First-principles data

Mg2Zr3N5 (P63/mmc); r2SCAN; unit cell volume 463.2 Å³; number of atoms in the cell 40
GaB2 (P6/mmm); PET-OMAD-S (machine-learned potential); unit cell volume (Z = 1) 28.88 Å³; volume per atom 9.628 Å³
anatase-type ZrO2; CHGNet 0.3.0 (machine-learned potential); cell volume V (12 atoms) 178.8 Å³; volume per atom 14.90 Å³
TiTaMoCo (F-43m); EAM (force field); conventional cell volume 250.1 Å³; number of formula units Z 4
wurtzite BeO (P63mc); r2SCAN; cell volume V 27.52 Å³; number of formula units Z 2
InB3P3As (P3m1); HSE06; unit cell volume 122.6 Å³; number of formula units Z 1
MgMn4S3Se2 (R3m); MACE-MPA-0 (machine-learned potential) (remark: not the ground state); cell volume (hexagonal axes) 729.5 Å³; number of formula units Z 3
NpTe (Fm-3m); r²SCAN+rVV10; conventional cell volume (Z = 4) 246.6 Å³
MgRuPb2O6 (C2/m); MACE-MPA-0 (machine-learned potential); cell volume 256.0 Å³; number of atoms in the cell 20
K10EuSn12 (I-43m); PBE+U; unit cell volume 1809 Å³; number of atoms in the cell 46
ZrCo2BSi (I4mm); SevenNet-l3i5 (machine-learned potential); volume of the conventional unit cell (Z = 2) 118.6 Å³
Er6MnTe2 (P-62m); r2SCAN; unit cell volume (Z = 1) 237.9 Å³; volume per atom 26.43 Å³
ZnThN2 (R-3m); HSE06+D3; unit-cell volume (hexagonal axes, Z = 3) 212.9 Å³
NaInSe2 (Fdd2); r²SCAN+rVV10; volume of the conventional unit cell 848.6 Å³; number of atoms in the cell 32; volume per atom 26.52 Å³
B20 RuGe (P213); r²SCAN+rVV10; cell volume 113.2 Å³; number of formula units Z 4
TiAgCu4 (F-43m); r²SCAN+SOC; cell volume (24 atoms) 315.7 Å³
NaRbO2 (Imm2); PBEsol; cell volume V 150.4 Å³; number of formula units Z 2; volume per atom 18.80 Å³
Ti2VCN2 (I4/mmm); PET-OMAD-S (machine-learned potential); cell volume V 109.9 Å³; number of atoms in the cell 12
LiBe2BO4 (I-4); r2SCAN; volume of the unit cell (Z = 2) 110.6 Å³; volume per atom 6.910 Å³
La5Bi3 (P63/mcm); PBE; unit cell volume (16 atoms) 553.1 Å³
KAuF6 (R-3); r2SCAN; cell volume (hexagonal axes, Z = 3) 353.0 Å³; volume per atom 14.71 Å³
YAuIn2 (I4/mmm); r2SCAN; unit cell volume 368.0 Å³; number of formula units Z 4
Sn3Si (P-4m2); PBE+SOC; unit cell volume 130.2 Å³; number of formula units Z 1; volume per atom 32.54 Å³
Ba5CaAu4 (C2/m); r2SCAN; volume of the conventional unit cell 833.8 Å³; number of atoms in the cell 20; volume per atom 41.69 Å³